Computed values

CMn2 in P-3m1 by DFT-PBEsol -> net moment 3.46 μB/formula unit